Computed values

r2SCAN meta-GGA gives La2P4O13 (lanthanum tetraphosphate) [#15] (at a temperature of 300 K) a volumetric specific heat at constant volume of 1.85 MJ/(m³ K).

r2SCAN meta-GGA predicts that Ba2CaPd3O6 [#69] (at a temperature of 300 K) has a volumetric specific heat at constant volume of 2.19 MJ/(m³ K) and a percentage ratio of third-order to harmonic forces under classical thermal sampling of 17.

r2SCAN meta-GGA predicts that Na2PdC2 [#164] (at a temperature of 300 K) has a volumetric specific heat at constant volume of 1.91 MJ/(m³ K).

r2SCAN meta-GGA gives BiAl(BO3)2 [#5] (at a temperature of 300 K) a volumetric specific heat at constant volume of 1.90 MJ/(m³ K).

r2SCAN meta-GGA predicts that MgCN2 (magnesium cyanamide) [#194] (at a temperature of 600 K) has a volumetric specific heat at constant volume of 3.14 MJ/(m³ K).

r2SCAN meta-GGA predicts that Sr5O(PO4)3 [#176] (at a temperature of 300 K) has a volumetric specific heat at constant volume of 2.07 MJ/(m³ K).

r2SCAN meta-GGA predicts that LaTa3O9 [#62] (at a temperature of 600 K) has a volumetric specific heat at constant volume of 3.13 MJ/(m³ K).

r2SCAN+U+rVV10 gives NiS2O6F2 [#147] (at a temperature of 300 K) a volumetric specific heat at constant volume of 2.14 MJ/(m³ K).

r2SCAN+U predicts that gillespite-type SrCrSi4O10 (at a temperature of 300 K) has a volumetric specific heat at constant volume of 1.98 MJ/(m³ K).

r2SCAN meta-GGA gives CaH2P2O7 [C2/c] (at 300 K) a volumetric specific heat at constant volume of 1.96 MJ/(m³ K).

r2SCAN meta-GGA predicts that Lu2(CN2)3 (lutetium carbodiimide) [#167] (at a temperature of 300 K) has a volumetric specific heat at constant volume of 1.79 MJ/(m³ K).

r2SCAN meta-GGA predicts that Sc2MoO6 [#136] (at a temperature of 300 K) has a volumetric specific heat at constant volume of 2.69 MJ/(m³ K) and a percentage ratio of third-order to harmonic forces under classical thermal sampling of 15.